Simulation summary

crystal & space group & theory & phonon mean free path at 50% cumulative lattice thermal conductivity at 300 K (BTE, r2SCAN) [nm] & four-phonon scattering rate of heat-carrying phonons normalized to their total rate at 300 K (Boltzmann equation, r2SCAN functional) [%] \\
\hline
Yb2ZnSe4 & Fd-3m, no. 227 & r2SCAN & 92.2 & 10.3 \\